Calculated properties

DFT (r2SCAN) run on CsPuH2F6 (space group C2/c) finished: calculated band gap = 0.84 eV
hybrid DFT (HSE06) run on rhombohedral Ag2Br6CdSn (space group R3) finished: calculated band gap = 2.96 eV
hybrid DFT (HSE06) run on monoclinic ReTe6Zr2 (space group C2/m) finished: calculated band gap = 0.00 eV
r²SCAN+rVV10 run on Sr2Sn2N (space group P21/m) finished: calculated band gap = 0.00 eV
HSEsol run on monoclinic Fe2Mn2Ni3Pt (space group C2/m) finished: calculated band gap = 0.00 eV
r²SCAN+U+rVV10 run on monoclinic I5MnNa2 (space group Cm) finished: calculated band gap = 0.00 eV
hybrid DFT (HSE06) run on MgB9N (space group R-3m) finished: calculated band gap = 2.37 eV
r²SCAN+rVV10 run on LaSbS3 (space group P21/c) finished: calculated band gap = 1.81 eV
hybrid DFT (HSE06) run on orthorhombic CsH4KMg (space group Cmcm) finished: calculated band gap = 3.97 eV
GW (G0W0@r²SCAN) run on orthorhombic Cu3Se2TaTe2 (space group Cmm2) finished: calculated band gap = 1.88 eV
DFT-PBEsol run on orthorhombic MoPt3 (space group Pmmn), -0.8% biaxial strain in the (100) plane finished: calculated band gap = 0.00 eV
hybrid DFT (HSE06) run on Hf3Zr3O10Se2 (space group Pc) finished: calculated band gap = 2.48 eV
WC run on GeSi2 (space group P-3m1), +3% biaxial strain in the (0001) plane finished: calculated band gap = 0.27 eV
HISS run on tetragonal Fe4ScSi2 (space group P42/mnm) finished: calculated band gap = 0.00 eV
r²SCAN+U run on rhombohedral CdF6Li2Ni (space group R3) finished: calculated band gap = 4.55 eV
hybrid DFT (HSE06) run on GeSi3O8 (space group Cmmm), on the lattice of SnSi3O8 finished: calculated band gap = 4.71 eV
DFT (LDA) run on orthorhombic AsGa4PSb2 (space group Amm2), at 1 GPa (remark: doubtful: the gap is so narrow that the bands may be crossed or inverted) finished: calculated band gap = 0.10 eV
WC run on tetragonal Hf2RhZn (space group P4/mmm) finished: calculated band gap = 0.00 eV
r²SCAN+rVV10 run on triclinic Bi2O5Zr (space group P1) finished: calculated band gap = 1.96 eV
hybrid DFT (HSE06) run on KGaAs4 (space group Pnma) finished: calculated band gap = 0.87 eV
DFT (r2SCAN) run on triclinic Be6Ge2O12Si (space group P-1) finished: calculated band gap = 5.26 eV
DFT (r2SCAN) run on orthorhombic CaCu2Ge4La (space group Amm2) finished: calculated band gap = 0.00 eV
hybrid DFT (HSE06) run on cubic HLi3Se (space group Pm-3m), +0.5% biaxial strain in the (111) plane finished: calculated band gap = 4.47 eV
revM06 run on MgTiN2 (space group R-3m), +3% biaxial strain in the (0001) plane, other dimensions held finished: calculated band gap = 3.20 eV
r²SCAN-L run on tetragonal Hf4O5 (space group I4/m) finished: calculated band gap = 0.00 eV
hybrid DFT (HSE06) run on tetragonal Ac2HfN2Se2 (space group I4/mmm) finished: calculated band gap = 2.00 eV
LAK run on orthorhombic Al3GeRu4 (space group Pmmm) finished: calculated band gap = 0.00 eV
GW (G0W0@r²SCAN) run on hexagonal BO3Tl3 (space group P63/m) finished: calculated band gap = 2.51 eV
PBE0@PBE run on hexagonal Li3Sb (space group P63/mmc) finished: calculated band gap = 1.52 eV [experimental value: band gap = 1.0 eV (hexagonal, n-type photocathode)]
DFT (r2SCAN) run on cubic AuSr4 (space group Pm-3m) finished: calculated band gap = 0.00 eV
HSEsol run on trigonal FeMo2O8Rb (space group P-3) (remark: not the ground state) finished: calculated band gap = 3.57 eV
hybrid DFT (HSE06) run on cubic BiF6Fr2K (space group Fm-3m) finished: calculated band gap = 6.23 eV